Calculated properties

| crystal | space group | case | functional | remark | result | experimental value |
|---|---|---|---|---|---|---|
| Al₃RuGd₂ | P6₃/mmc, hexagonal | - | r²SCAN | - | Im ε_inter at ħω = 0.5 eV 37; Im ε_inter at ħω = 0.75 eV 32; Im ε_inter at ħω = 1 eV 32; Im ε_inter at ħω = 1.25 eV 33; Im ε_inter at ħω = 1.5 eV 29; Im ε_inter at ħω = 2 eV 24 | - |
| Nb3HfO8 | Pmmm | +2% uniaxial strain along [100] | r²SCAN | - | mean density of states in a window of roughly ±0.4 eV centred on EF 0.478 states/eV per atom; strain energy Es 3.769 meV per atom; uniaxial stress σ (positive in tension) 4.830 GPa | - |
| In₂YNaI₆ | R3, rhombohedral | - | GGA-PBEsol | - | conduction-band effective mass 1.39 m0 | - |
| (010)-oriented ZnCu₂SiSeS₃ surface | Cm, monoclinic | top layer CuS, then ZnSiSeS, from the bulk band edges | r²SCAN | - | surface ionization potential (IP) 5.55 eV | - |
| Zr6Pd7Al16 | Fm-3m | - | r²SCAN | - | Im ε_inter at ħω = 3 eV 15; Im ε_inter at ħω = 5 eV 11 | - |
| Ga₂InPd₂Sc | P-3m1, trigonal | - | r²SCAN | - | L* 78; a* coordinate in CIELAB color space 6; yellowness (b*) 9; colour coordinate C* (CIELAB) 10 | - |
| NdNiC2 | Amm2 | - | r²SCAN | - | bare Drude plasma energy 3.16 eV; minimum unscreened ħω_p over polarizations 2.33 eV; lowest bulk plasmon energy 15.30 eV; onset of interband transitions 0.42 eV; absorptance averaged over the solar spectrum in the opaque limit 59 %; T_lum (film thickness 10 nm) 38 % | - |
| zirconium pentatelluride | Cmcm, orthorhombic | - | r2SCAN+rVV10 | - | D(EF) with spin-orbit interaction 0.016 per eV per atom | - |
| WC-type ruthenium monoboride | - | - | r²SCAN | - | room-temperature resistivity 6.6 μΩ-cm | - |
| Al₂Ti₃Hf₃ | Pmmm, orthorhombic | Sn at the Al position (Sn_Al), 1 in 8 | HSE | - | mean density of states in a window of roughly ±0.4 eV centred on EF 0.711 states/eV per atom | - |
| Ta₃SnS₆ | P6₃/mcm, hexagonal | - | HSE06 with spin–orbit coupling | - | Seebeck coefficient α at 300 K without doping 10 uV/K; Seebeck coefficient α at 600 K without doping 19 uV/K; Seebeck coefficient α at 900 K without doping 28 uV/K | - |
| GaZnAgTe₃ | Cm, monoclinic | Ga monovacancy (V_Ga), in the growth that favours it most | r2SCAN+rVV10 with HSE06 band edges | further charges may be stable | E_f(q = -2, EF = E_VBM) 1.88 eV; E_f(q = -3, EF = E_VBM) 2.68 eV | - |
| τ7-Al₃Fe₂Si₃ | - | - | r²SCAN | - | nearest-neighbour Fe–Si distance 2.24 angstrom; nearest-neighbour Fe–Al distance 2.39 angstrom; nearest-neighbour Al–Si distance 2.47 angstrom | - |
| Ga₂Au₂Ba | I4/mmm, tetragonal | +0.75% uniaxial strain along [001] | vdW-DF-C09 | - | mean density of states in a window of roughly ±0.2 eV centred on EF 0.574 states/eV per atom | - |
| alpha-(UO₂)₂(C₂O₄)(OH)₂·2H₂O | - | - | r2SCAN+rVV10 | - | U-projected mean phonon frequency 142 1/cm; H-projected mean phonon frequency 1635 1/cm; C-projected mean phonon frequency 977 1/cm; O-projected mean phonon frequency 442 1/cm | - |
| AlRb₆Sb₃ | P2₁/m, monoclinic | conduction electrons | r2SCAN with spin–orbit coupling | The undoped crystal's own electrons and holes change the coefficient by 10 μV/K or more up to 10¹⁸ per cm³ at 900 K, and the second set's often at heavier doping and lower temperature too. Those values hang on the gap, and on giving electrons and holes the same relaxation time. r2SCAN usually makes a gap too narrow. HSE06 gives these bands a gap of 0.89 eV | max. power factor/τ (Seebeck magnitude ≥ 100 μV/K, T = 300 K) 2.1 ×10¹⁰ W/(m K² s); max. power factor/τ (Seebeck magnitude ≥ 100 μV/K, T = 600 K) 10 ×10¹⁰ W/(m K² s) | - |
| Mg₅La | F-43m, cubic | - | GGA-PBEsol | - | min. optical phonon freq. at Γ (imag. as negative) 113.9 1/cm | - |
| Ti3CuZn2 | P4/mmm | neutral Cu-on-Zn antisite, 24-atom cell | optPBE-vdW | - | mean density of states in a window of roughly ±0.4 eV centred on EF 1.206 states/eV per atom | - |
| In₂AuAg₃Ba₃ | Cm, monoclinic | +1% biaxial strain in the (100) plane | LDA | - | mean density of states in a window of roughly ±0.2 eV centred on EF 0.658 states/eV per atom | - |
| LaB₄C₄ | P-6m2, hexagonal | -1.2% biaxial strain in the (0001) plane | LDA | - | mean density of states in a window of roughly ±0.2 eV centred on EF 0.370 states/eV per atom; strain energy Es 6.875 meV per atom; mean in-plane stress σ∥ (positive = tensile) -7.228 GPa | - |
| Li₄SeO₅ | C2/c, monoclinic | at 300 K | r²SCAN | - | 50% thermal conductivity accumulation frequency at 100 nm grain size 91 1/cm; 90% thermal conductivity accumulation frequency at 100 nm grain size 201 1/cm | - |
| cubic YbHg(110)/hexagonal HfB₂(10-11) | - | - | r2SCAN+rVV10 | - | work of interfacial separation 2.37 J/m²; shortest interatomic distance across the interface 2.47 angstrom; contact potential difference Φ(YbHg) − Φ(HfB₂) -0.92 eV | - |
| (101)-oriented PtV surface | P4/mmm, tetragonal | top layer PtV, then PtV | r²SCAN | - | E_vac − EF 4.71 eV | - |
| zinc(II) sulfide | P3m1, trigonal | at 300 K | r²SCAN | - | median phonon MFP for thermal transport 290 nm; median phonon group velocity (heat-carrying modes) 2.5 km/s; median lifetime of heat-carrying phonons 100 ps | - |
| 3R-WS2 | R3m | - | rev-vdW-DF2 | - | VRH shear modulus G 42.37 GPa; aggregate Young's modulus Y (VRH) 102.7 GPa; total energy per atom referenced to the 2H (trigonal prismatic) polymorph 0.780 meV per atom; ν_VRH 0.212 | WS2 (P63/mmc): Young's modulus = 302.4 GPa (monolayer) |
| Li₂H₃IO₆ | Cm, monoclinic | - | HSE | - | computed smallest direct gap 4.75 eV | - |
| In₆PdSb₂ | P-62m, hexagonal | - | r2SCAN+rVV10 | - | Im ε_inter at ħω = 3 eV 12; Im ε_inter at ħω = 5 eV 3.6 | - |
| BaPdTlPb | Cmc21 | - | r²SCAN | - | spectral reflectance R(λ) at 450 nm 51 %; spectral reflectance R(λ) at 550 nm 50 %; spectral reflectance R(λ) at 633 nm 49 %; spectral reflectance R(λ) at 650 nm 49 % | - |
| AlMn₃NbZr | P-3m1, trigonal | double counting: fixed, bands: r2scan, kelvin: 600 | r2SCAN+DMFT at 600 K with a fixed double counting | - | percentage of magnetic-ion-derived states at the poorer edge of the DMFT gap Eg, reported as 0 if Eg is zero or set by a wide band 0.00 % | - |
| (ClO2)SbF6 | P2/c | - | r2SCAN+rVV10 | - | avg. Bader charge (Sb) 3.40 e; avg. Bader charge (Cl) 2.48 e; avg. Bader charge (O) -0.84 e; avg. Bader charge (F) -0.70 e | - |
| Ga₃Rh₄Nb | Pmmm, orthorhombic | - | r²SCAN | - | atomic volume 14.2 Å^3/atom | - |
| trigonal BaMg₂Sb₂(0001) with a trigonal GeO₂(10-10) overlayer | - | - | r2SCAN+rVV10 with HSE06 band edges | - | Ev(GeO₂) - Ev(BaMg₂Sb₂) -4.23 eV; Ec(GeO₂) - Ec(BaMg₂Sb₂) 0.0371 eV | - |